Simulation summary

[DFT-r2SCAN] Ca3RhIn3Ge2 (P-62m): wavelength (dip in reflectance) = 420 nm, reflectance (dip in reflectance) = 44 %
[DFT-r2SCAN] GaZnHf4C2 (P-6m2, hexagonal): wavelength (dip in reflectance) = 540 nm, reflectance (dip in reflectance) = 37 %
[DFT-r2SCAN] GaRu3Ge2 (P4/mmm, tetragonal): wavelength (dip in reflectance) = 700 nm, reflectance (dip in reflectance) = 37 %
[DFT-r2SCAN] ZnRhHf4 (P4/mmm, tetragonal): wavelength (dip in reflectance) = 700 nm, reflectance (dip in reflectance) = 46 %
[DFT-r2SCAN] Ga4AuIr3La2 (P-4m2, tetragonal): wavelength (dip in reflectance) = 580 nm, reflectance (dip in reflectance) = 49 %
[DFT-r2SCAN] Rh3ScC (Pm-3m, cubic): wavelength (dip in reflectance) = 390 nm, reflectance (dip in reflectance) = 48 %
[DFT-r2SCAN] BiSn3Ag4Sr2 (P-4m2, tetragonal): wavelength (dip in reflectance) = 520 nm, reflectance (dip in reflectance) = 32 %
[DFT-r2SCAN] BiAuAs2 (C2/m, monoclinic): wavelength (dip in reflectance) = 420 nm, reflectance (dip in reflectance) = 53 %
[r2SCAN+rVV10] Ca5Sb3O (I4/mcm, tetragonal): wavelength (dip in reflectance) = 540 nm, reflectance (dip in reflectance) = 24 %
[DFT-r2SCAN] Al6PtLa2Ge4 (R-3m, rhombohedral): wavelength (dip in reflectance) = 480 nm, reflectance (dip in reflectance) = 44 %
[DFT-r2SCAN] Ti2NbSnN (Cmcm): wavelength (dip in reflectance) = 440 nm, reflectance (dip in reflectance) = 44 %
[DFT-r2SCAN] FeCo2 (Cmcm): wavelength (dip in reflectance) = 530 nm, reflectance (dip in reflectance) = 51 %